{"compound": "Sn–In–O glass (22.1 at.% Sn, 13.5 at.% In and 64.4 at.% O)", "method": "r2SCAN with HSE06's shift", "remark": "a learned potential made the glass", "computed Tauc gap [eV]": 2.096, "refractive index at 633 nm": 2.112}
{"compound": "GeTeS glass (atomic ratio Ge:Te:S = 20:67:13)", "method": "r2SCAN with HSE06's shift", "remark": "a learned potential made the glass; this method failed a lab check: Tauc gap, between like materials", "computed Tauc gap [eV]": 0.663}
{"compound": "GaGeSbTe glass (atomic ratio Ga:Ge:Sb:Te = 24:31:10:35)", "method": "r2SCAN with HSE06's shift", "remark": "a learned potential made the glass; this method failed a lab check: Tauc gap, between like materials", "computed Tauc gap [eV]": 0.514}
{"compound": "Hf–Si–La–O glass (21.6 at.% Hf, 6.9 at.% Si, 5.8 at.% La and 65.7 at.% O)", "method": "r2SCAN with HSE06's shift", "remark": "a learned potential made the glass", "computed Tauc gap [eV]": 5.734, "refractive index at 633 nm": 1.981}
{"compound": "amorphous Sn63Al37 oxide", "method": "r2SCAN with HSE06's shift", "remark": "a learned potential made the glass", "computed Tauc gap [eV]": 2.858, "refractive index at 633 nm": 1.940}
{"compound": "amorphous Ge13As8Te72Se7", "method": "r2SCAN with HSE06's shift", "remark": "a learned potential made the glass; this method failed a lab check: Tauc gap, between like materials", "computed Tauc gap [eV]": 0.584}
{"compound": "GeSbSe glass (atomic ratio Ge:Sb:Se = 10:29:61)", "method": "r2SCAN with HSE06's shift", "remark": "a learned potential made the glass; this method failed a lab check: Tauc gap, between like materials", "computed Tauc gap [eV]": 1.552}
{"compound": "Ta–Bi–Ti–O glass (17.7 at.% Ta, 11.3 at.% Bi, 3.2 at.% Ti and 67.7 at.% O)", "method": "r2SCAN with HSE06's shift", "remark": "a learned potential made the glass", "computed Tauc gap [eV]": 4.144, "refractive index at 633 nm": 2.226}
{"compound": "Y–Hf–O glass (22.2 at.% Y, 14.8 at.% Hf and 63 at.% O)", "method": "r2SCAN with HSE06's shift", "remark": "a learned potential made the glass", "computed Tauc gap [eV]": 5.40, "refractive index at 633 nm": 2.038}
{"compound": "Si–Zr–O–N glass (37.5 at.% Si, 4.2 at.% Zr, 8.2 at.% O and 50.1 at.% N)", "method": "r2SCAN with HSE06's shift", "remark": "a learned potential made the glass", "computed Tauc gap [eV]": 3.728, "refractive index at 633 nm": 2.078}
{"compound": "GeAsTe glass (atomic ratio Ge:As:Te = 10:13:77)", "method": "r2SCAN with HSE06's shift", "remark": "a learned potential made the glass; this method failed a lab check: Tauc gap, between like materials", "computed Tauc gap [eV]": 0.622}
{"compound": "amorphous Zr87Hf13 oxide", "method": "r2SCAN with HSE06's shift", "remark": "a learned potential made the glass", "computed Tauc gap [eV]": 5.002, "refractive index at 633 nm": 2.214}
{"compound": "La–Nb–Ta–O glass (16.7 at.% La, 8.3 at.% Nb, 8.3 at.% Ta and 66.7 at.% O)", "method": "r2SCAN with HSE06's shift", "remark": "a learned potential made the glass", "computed Tauc gap [eV]": 4.845, "refractive index at 633 nm": 2.080}
{"compound": "SiAsTeSe glass (atomic ratio Si:As:Te:Se = 16:5:56:23)", "method": "r2SCAN with HSE06's shift", "remark": "a learned potential made the glass; this method failed a lab check: Tauc gap, between like materials", "computed Tauc gap [eV]": 0.803}
{"compound": "amorphous Nb21Hf12Te67 oxide", "method": "r2SCAN with HSE06's shift", "remark": "a learned potential made the glass", "computed Tauc gap [eV]": 3.662, "refractive index at 633 nm": 2.163}